Simulation summary

PdCs2ClF5 [I4mm]; DFT (r2SCAN); unit cell volume (Z = 2) 392.9 Å³